Sr2Pt2Ge (space group Fdd2) was studied in r²SCAN, where its ΔE_hull equals 18 meV per atom, its cohesion energy equals 4.71 eV/atom, its DOS at EF equals 0.34 per eV per atom, its Sommerfeld parameter γ from the bare DOS at EF equals 4.00 mJ/(mol K²), its ρ equals 8.95 g/cc and its formation energy E_f calculated with spin–orbit coupling (SOC) equals -0.909 eV/atom.

Co1 Pt1 Ru1 V1 (space group Pmmm, no. 47) was studied in r²SCAN, where its ΔE_hull equals 33 meV per atom, its cohesion energy equals 5.65 eV/atom, its DOS at EF equals 0.62 per eV per atom, its Sommerfeld parameter γ from the bare DOS at EF equals 5.84 mJ/(mol K²), its ρ equals 12.65 g/cc and its formation energy E_f calculated with spin–orbit coupling (SOC) equals -0.305 eV/atom.

Ce1 Co1 Ge1 (space group P4/nmm, no. 129) was studied in r²SCAN, where its ΔE_hull equals 9 meV per atom, its cohesion energy equals 4.78 eV/atom, its DOS at EF equals 1.23 per eV per atom, its Sommerfeld parameter γ from the bare DOS at EF equals 8.67 mJ/(mol K²) and its ρ equals 7.68 g/cc.

Within r²SCAN, Sc2 Se1 Te1 (space group R-3m, no. 166) is found to have a ΔE_hull of 58 meV per atom, a cohesion energy of 4.77 eV/atom, a DOS at EF of 0.56 per eV per atom, a Sommerfeld parameter γ from the bare DOS at EF of 5.28 mJ/(mol K²), a ρ of 5.39 g/cc and a formation energy E_f calculated with spin–orbit coupling (SOC) of -1.547 eV/atom.

B4 Ba2 Ir5 (space group Fmmm, no. 69) was studied in r²SCAN, where its ΔE_hull equals 11 meV per atom, its cohesion energy equals 6.40 eV/atom, its DOS at EF equals 0.36 per eV per atom, its Sommerfeld parameter γ from the bare DOS at EF equals 9.5 mJ/(mol K²), its ρ equals 12.71 g/cc and its formation energy E_f calculated with spin–orbit coupling (SOC) equals -0.520 eV/atom.

Au2 Co1 Sc5 (space group Pbam, no. 55) was studied in r²SCAN, where its ΔE_hull equals 71 meV per atom, its cohesion energy equals 4.50 eV/atom, its DOS at EF equals 0.61 per eV per atom, its Sommerfeld parameter γ from the bare DOS at EF equals 11.52 mJ/(mol K²), its ρ equals 7.08 g/cc and its formation energy E_f calculated with spin–orbit coupling (SOC) equals -0.566 eV/atom.

Cu3 Ga1 Pt2 (space group Pmm2, no. 25) was studied in r²SCAN, where its ΔE_hull equals 107 meV per atom, its cohesion energy equals 4.57 eV/atom, its DOS at EF equals 0.25 per eV per atom, its Sommerfeld parameter γ from the bare DOS at EF equals 3.54 mJ/(mol K²), its ρ equals 13.54 g/cc and its formation energy E_f calculated with spin–orbit coupling (SOC) equals -0.239 eV/atom.

Within r²SCAN, Ni7 Ta2 (space group C2/m, no. 12) is found to have a ΔE_hull of 17 meV per atom, a cohesion energy of 5.67 eV/atom, a DOS at EF of 0.61 per eV per atom, a Sommerfeld parameter γ from the bare DOS at EF of 12.87 mJ/(mol K²), a ρ of 12.08 g/cc and a formation energy E_f calculated with spin–orbit coupling (SOC) of -0.287 eV/atom.

Be8 Pt1 V3 (space group P3m1, no. 156) was studied in r²SCAN, where its ΔE_hull equals 0.0 meV per atom, its cohesion energy equals 4.57 eV/atom, its DOS at EF equals 0.34 per eV per atom, its Sommerfeld parameter γ from the bare DOS at EF equals 9.6 mJ/(mol K²), its ρ equals 5.97 g/cc and its formation energy E_f calculated with spin–orbit coupling (SOC) equals -0.392 eV/atom.

Within r²SCAN, La3YMg4 (space group P4/mmm) is found to have a ΔE_hull of 4 meV per atom, a cohesion energy of 2.96 eV/atom, a DOS at EF of 0.85 per eV per atom, a Sommerfeld parameter γ from the bare DOS at EF of 16.08 mJ/(mol K²) and a ρ of 4.10 g/cc.

Within r²SCAN, Ca1 Ir2 Zn9 (space group I4_1/amd, no. 141) is found to have a ΔE_hull of 27 meV per atom, a cohesion energy of 2.75 eV/atom, a DOS at EF of 0.36 per eV per atom, a Sommerfeld parameter γ from the bare DOS at EF of 10.1 mJ/(mol K²), a ρ of 8.92 g/cc and a formation energy E_f calculated with spin–orbit coupling (SOC) of -0.283 eV/atom.

Within r2SCAN+rVV10, As1 S3 Te4 Y8 (space group R-3m, no. 166) is found to have a ΔE_hull of 32 meV per atom, a cohesion energy of 5.47 eV/atom, a DOS at EF of 0.27 per eV per atom, a Sommerfeld parameter γ from the bare DOS at EF of 10.2 mJ/(mol K²), a ρ of 5.72 g/cc and a formation energy E_f calculated with spin–orbit coupling (SOC) of -1.896 eV/atom.

Within r²SCAN, MgAuSb (space group F-43m) is found to have a ΔE_hull of 0.0 meV per atom, a cohesion energy of 3.04 eV/atom, a DOS at EF of 0.13 per eV per atom, a Sommerfeld parameter γ from the bare DOS at EF of 0.93 mJ/(mol K²), a ρ of 8.38 g/cc and a formation energy E_f calculated with spin–orbit coupling (SOC) of -0.501 eV/atom.

Within r2SCAN+rVV10, BaAg2SbSe4 (space group I222) is found to have a ΔE_hull of 91 meV per atom, a cohesion energy of 3.45 eV/atom, a DOS at EF of 0.20 per eV per atom, a Sommerfeld parameter γ from the bare DOS at EF of 3.76 mJ/(mol K²), a ρ of 5.83 g/cc and a formation energy E_f calculated with spin–orbit coupling (SOC) of -0.680 eV/atom.

Within r²SCAN, Ga2 Mg1 Pt9 (space group P4/mmm, no. 123) is found to have a ΔE_hull of 14 meV per atom, a cohesion energy of 5.39 eV/atom, a DOS at EF of 0.72 per eV per atom, a Sommerfeld parameter γ from the bare DOS at EF of 20.3 mJ/(mol K²), a ρ of 17.71 g/cc and a formation energy E_f calculated with spin–orbit coupling (SOC) of -0.482 eV/atom.

Within r²SCAN, Ca2 Li1 Pd3 (space group R-3m, no. 166) is found to have a ΔE_hull of 0.0 meV per atom, a cohesion energy of 3.65 eV/atom, a DOS at EF of 0.38 per eV per atom, a Sommerfeld parameter γ from the bare DOS at EF of 5.34 mJ/(mol K²) and a ρ of 6.04 g/cc.